YP$_{5}$ (yttrium pentaphosphide) (space group P2$_{1}$/m), temperature: 300, bands: hse06, carriers: holes, doping: 19 | AMSET without the carriers' screening of phonons (r2SCAN's bands fitted to HSE06's, with spin-orbit coupling) | Fröhlich scattering rate for holes in the pristine material at room temperature 19.4 per ps | S (AMSET, p = 10¹⁹ cm⁻³, T = 300 K) 255 uV/K